First-principles data

Within r2SCAN, gallium sesquisulfide in I4$_1$md, No. 109 is found to have a volume of the conventional unit cell of 487.7 Å³ and a number of formula units Z of 4.
Ru$_2$Ni$_6$SiGe$_3$ in Pm, No. 6 was studied in PBEsol, where its volume of the conventional unit cell equals 143.5 Å³ and its number of formula units Z equals 1.
Within r2SCAN, CdCu$_3$O$_4$ in R$\bar{3}$m, No. 166 is found to have a volume of the conventional unit cell (hexagonal axes) of 243.7 Å³, a number of atoms in the cell of 24 and a volume per atom of 10.15 Å³.
Within r2SCAN, LaRuSiN in P4/nmm, No. 129 is found to have a volume of the conventional unit cell (Z = 2) of 133.0 Å³.
Within PET-MAD-S 1.6 (machine-learned potential), Cd$_4$ZnS$_5$ in Imm2, No. 44 is found to have a volume of the conventional unit cell of 481.5 Å³, a number of formula units Z of 2 and a volume per atom of 24.08 Å³.
Ga2AlP2As in I-4m2 was studied in GFN1-xTB (tight binding), where its volume of the conventional unit cell equals 269.5 Å³ and its number of formula units Z equals 2.
Within PBEsol, Mn$_3$VCr$_3$Ru in Pmmm, No. 47 (remark: doubtful) is found to have a volume of the conventional unit cell (8 atoms) of 93.75 Å³.
Re$_3$S$_4$SeTe in Cm, No. 8 was studied in rVV10, where its volume of the conventional unit cell equals 361.5 Å³, its number of atoms in the cell equals 18 and its volume per atom equals 20.08 Å³.
L12 titanium trialuminide was studied in PBEsol, where its volume of the conventional unit cell (Z = 1) equals 61.58 Å³.
Within SevenNet-0 (machine-learned potential), InGa$_3$O$_6$ in Cm, No. 8 is found to have a volume of the conventional unit cell of 237.9 Å³ and a number of atoms in the cell of 20.
Pu$_4$LaCo$_3$ in I4/mcm, No. 140 was studied in BEEF-vdW (remark: doubtful), where its volume of the conventional unit cell equals 710.7 Å³ and its number of formula units Z equals 4.
Within r²SCAN+rVV10, PbSnF8 in I-4 is found to have a volume of the conventional unit cell of 242.8 Å³ and a number of formula units Z of 2.
Ta$_2$Nb$_3$VC$_6$ in P3m1, No. 156 was studied in r2SCAN, where its volume of the conventional unit cell equals 130.1 Å³ and its number of atoms in the cell equals 12.
Within CHGNet 0.3.0 (machine-learned potential), manganese orthotellurate in R$\bar{3}$, No. 148 (remark: not the ground state) is found to have a volume of the conventional unit cell (hexagonal axes, 60 atoms) of 755.8 Å³.
Within r2SCAN, AgCo$_2$CrSe$_4$ in C2/m, No. 12 is found to have a volume of the conventional unit cell (Z = 2) of 354.7 Å³.
Within r2SCAN, zinc blende ZnO is found to have a volume of the conventional unit cell of 94.72 Å³, a number of atoms in the cell of 8 and a volume per atom of 11.84 Å³.
Within PET-OMat-S (machine-learned potential), TaRh2Al in P4/mmm is found to have a volume of the conventional unit cell of 58.86 Å³ and a number of atoms in the cell of 4.
Within PBE, strontium hydride in Fm$\bar{3}$m, No. 225 is found to have a volume of the conventional unit cell of 203.2 Å³ and a number of formula units Z of 4.
AgSi$_2$H$_2$Br in P2$_1$/m, No. 11 was studied in r2SCAN, where its volume of the conventional unit cell equals 243.1 Å³ and its number of formula units Z equals 2.
Hf5InSb3 in P63/mcm was studied in r2SCAN, where its volume of the conventional unit cell equals 383.2 Å³ and its number of formula units Z equals 2.
HfZrNbN$_3$ in I4mm, No. 107 was studied in SevenNet-l3i5 (machine-learned potential), where its volume of the conventional unit cell (Z = 2) equals 140.4 Å³.
copper(II) molybdate in I4$_1$md, No. 109 was studied in r²SCAN+U, where its volume of the conventional unit cell (Z = 4) equals 260.6 Å³.
MoReS4 in Pmma was studied in optB88-vdW, where its volume of the conventional unit cell equals 218.8 Å³ and its number of atoms in the cell equals 12.
CsIn(AsO$_4$)F in Pna2$_1$, No. 33 was studied in HSEsol, where its volume of the conventional unit cell (64 atoms) equals 1086 Å³ and its volume per atom equals 16.97 Å³.